First-principles data

orthorhombic TiCuRbO3 in #63 by r2SCAN+rVV10 => net magnetic moment 0.00 μB/formula unit
orthorhombic InBiTe in #62 by r2SCAN+rVV10 => total magnetic moment 0.00 μB per formula unit
orthorhombic Rh5Ir5Mn2 in #47 by DFT-LDA (remark: another spin order may be lower) => net magnetic moment 3.46 μB per formula unit
PdRuF6 in R-3 by r²SCAN (remark: doubtful: two programs disagree under PBEsol) => magnetic moment 0.00 μB per formula unit
Sc2O in Fd-3m by GGA-PBEsol => total magnetic moment 0.00 μB/formula unit
tetragonal Pt8Ti in #139 by GGA-PBE => magnetic moment per formula unit 0.00 μB
cubic FePb2TeO6 in #225 by WC (remark: another spin order may be lower) => total magnetic moment 4.18 μB/formula unit
tetragonal TiF4 in #139 by r²SCAN => magnetic moment per formula unit 0.00 μB
Mg7Zr2S11 in C2/m by r2SCAN+rVV10 => total spin moment 0.00 μB/formula unit
CrNb2S6 in C2/m by r2SCAN+rVV10 => net magnetic moment 2.51 μB per formula unit
orthorhombic PdPu in #62 by rVV10 => magnetic moment 5.61 μB per formula unit
monoclinic TbO2H in #11 by r²SCAN (remark: 4f moments left out) => net moment 0.00 μB/formula unit
orthorhombic CoNaO2 in #33 by HSE => magnetic moment 0.00 μB per formula unit
trigonal Ti3C2N in #164 by r²SCAN => net moment per formula unit 0.00 μB
orthorhombic YSiH in #63 by r²SCAN => magnetic moment 0.00 μB/formula unit
L12 GaFe3 by WC => total magnetic moment 6.98 μB per formula unit
monoclinic Pt6Ni2Mn in #12 by r²SCAN => total spin moment 0.00 μB per formula unit
Lu2GeS4 in C2/m by r2SCAN+rVV10 => net magnetic moment 0.00 μB per formula unit
rhombohedral ZrHfPb2O6 in #146 by r²SCAN => total spin moment 0.00 μB/formula unit
trigonal RuOsCaO6 in #149 by HSE (remark: doubtful) => magnetic moment 0.00 μB/formula unit
monoclinic WInZnNaN4 in #7 by HSE => magnetic moment per formula unit 0.00 μB
rhombohedral CoCdS2 in #160 by DFT-LDA (remark: other calculations of this phase find no net moment) => net magnetic moment 1.53 μB/formula unit
tetragonal Th10Ga5Pd17O18 in #139 by r²SCAN => net moment 0.00 μB/formula unit
tetragonal Rh2MnZr in #123 by r²SCAN => magnetic moment 4.73 μB/formula unit